Crystal; Symmetry; Case; Method; Remark; Result
monoclinic HgAg2GeTe3Se; Cm; electron transport; r²SCAN+SOC; The undoped crystal's own electrons and holes change the coefficient by 10 μV/K or more up to 10¹⁸ per cm³ at 300 K, up to 10¹⁹ at 600 K and up to 10¹⁹ at 900 K, and the second set's often at heavier doping and lower temperature too. Those values hang on the gap, and on giving electrons and holes the same relaxation time. r2SCAN usually makes a gap too narrow. HSE06 gives these bands a gap of 0.38 eV; "Seebeck coefficient at 900 K (doping 1e+18 per cm³) -98 μV/K; Seebeck coefficient at 900 K (doping 1e+19 per cm³) -132 μV/K; Seebeck coefficient at 900 K (doping 1e+20 per cm³) -161 μV/K"
triclinic C24H16Cl2Cu2N2O2; P-1; -; r²SCAN+rVV10; -; "elastic constant (C44) 12.4 GPa; elastic constant (C55) 7.1 GPa; elastic constant (C66) 4.0 GPa; elastic constant (C14) 0.6 GPa; elastic constant (C15) 0.0 GPa; elastic constant (C16) 0.1 GPa"
Sc4La3BiO12; P1; -2% biaxial strain in the (001) plane; CAM-B3LYP; -; calculated smallest direct gap 7.598 eV
LaAl7O12; R-3; temperature: 300; Boltzmann equation in PET-MAD, on a structure that the potential relaxed and DFT didn't; -; "share of the lattice thermal conductivity that is tunnelling between modes at 300 K by the Boltzmann equation in a learned potential 13.64 %; share of the heat-carrying phonons' scattering that is by four-phonon collisions at 300 K by the Boltzmann equation in a learned potential 4.3 %; free path beyond which half of the heat is carried at 300 K by the Boltzmann equation in a learned potential 10.7 nm; lattice thermal conductivity along a at 300 K by the Boltzmann equation in a learned potential 5.97 W/(m K); lattice thermal conductivity along b at 300 K by the Boltzmann equation in a learned potential 5.97 W/(m K); lattice thermal conductivity along c at 300 K by the Boltzmann equation in a learned potential 7.38 W/(m K)"
defect chalcopyrite mercury thiogallate; -; (100) surface plane, terminated by a half-occupied layer of S, with a half-occupied layer of S and HgGa2 beneath; r2SCAN; -; outer atoms move out from slab middle (S) 0.10 Å
Sr8Sc; I4/mmm; -; r2SCAN; -; energy of formation 0.13 eV/atom
Y2TaIr4Ga3; P-4m2; -; r2SCAN; -; "nearest neighbours (Ir–Ga) 2.48 Å; nearest neighbours (Ta–Ir) 2.56 Å; nearest neighbours (Y–Ga) 3.11 Å"
orthorhombic diiron silicide; Cmcm; -; r2SCAN; -; "absorption of a small sphere in water (400 to 700 nm) 17 μm²/μm³; absorption of a small sphere in water (700 to 1350 nm) 6.3 μm²/μm³"
orthorhombic potassium cadmium fluoride; -; electron transport; HSE06+SOC; -; "Seebeck coefficient at 600 K (doping 1e+18 per cm³) -492 μV/K; Seebeck coefficient at 600 K (doping 1e+19 per cm³) -297 μV/K; Seebeck coefficient at 600 K (doping 1e+20 per cm³) -122 μV/K"
tetragonal Zn5CuNi4; P4/mmm; -; r2SCAN; -; "states at the Fermi level per eV per atom of its element (Ni 3d) 0.40; states at the Fermi level per eV per atom of its element (Cu 3d) 0.078; states at the Fermi level per eV per atom of its element (Zn 3d) 0.010"
CuAu-ordered InAlAs2; P-4m2; (100) surface, ending in AlAs over InAs, from the bulk band edges; HSE06; -; surface electron affinity 3.97 eV
hexagonal WSc2C2N; P63/mmc; -; r2SCAN; -; energy of formation -1.02 eV/atom
CsSbPo2; P21/c; interstitial H; r²SCAN+rVV10 with HSE06 band edges; -; "transition level above valence band (+1/-1) 0.47 eV; transition level below conduction band (+1/-1) 0.28 eV"
tetragonal CdNa2GeO4; I-4; v_{Ge}×, 40-atom cell; HSE06; -; "calculated widest gap near the Fermi level 2.664 eV; calculated gap between filled and empty levels 2.664 eV; net spin moment of the cell 4 μB; largest spin moment on one atom 0.969 μB"
triclinic C12H9CdN3O4; P-1; -; r²SCAN+rVV10; -; bulk modulus 18 GPa
monoclinic Ca2Sr2Ba3; C2/m; -; r2SCAN; -; energy of formation 0.00 eV/atom
orthorhombic Ti3Ba4O10; Fmm2; C_{O}, site 8d at 0.24 0 0.27, in the growth that favours it most; r²SCAN with HSE06 band edges; further charges may be stable; "formation energy with Fermi level at valence band top (charge 0) 3.91 eV; formation energy with Fermi level at valence band top (charge -1) 6.67 eV"
Pd4Se(001)/PdAs2(100) interface; -; -; r²SCAN+rVV10; -; "work of separation 2.67 J/m²; shortest distance across 2.38 Å; contact potential -0.364 eV"
Ni3W on a-ZrO2; -; -; r²SCAN with HSE06 band edges; "a learned potential made the glass; doubtful"; hole barrier 3.572 eV
Pd3CuAl4; P4/mmm; -; r2SCAN; -; "reflectance (450 nm) 46 %; reflectance (550 nm) 43 %; reflectance (633 nm) 57 %; reflectance (650 nm) 62 %"
monoclinic NpCuCl5; C2/c; -; r²SCAN+rVV10 shifted to the HSE06 gap; -; "refractive index at 589 nm (along b) 2.08; refractive index at 589 nm (at 41° from a) 2.38; refractive index at 589 nm (at 13° from c) 3.62"
tetragonal Au2Mg2Sb; P4/mbm; -; r2SCAN; -; states at Fermi level with spin-orbit coupling 0.31 per eV per atom
monoclinic K4B10O19H4; C2/c; Pm_{K}, site 8f at 0.22 0.39 0.35, in the growth that favours it most; r²SCAN with HSE06 band edges; -; "formation energy with Fermi level at valence band top (charge +2) -3.26 eV; formation energy with Fermi level at valence band top (charge +1) 0.78 eV; formation energy with Fermi level at valence band top (charge 0) 5.93 eV; formation energy with Fermi level at valence band top (charge -1) 11.66 eV; formation energy with Fermi level at valence band top (charge -2) 17.98 eV"
triclinic lanthanum disilicate; P1; N_{O}, site 1a at 0.56 0.63 0.11; r²SCAN with HSE06 band edges; -; "unpaired electrons (charge +3) 0.00; unpaired electrons (charge +2) 1; unpaired electrons (charge +1) 0.00; unpaired electrons (charge 0) 1; unpaired electrons (charge -1) 0.00"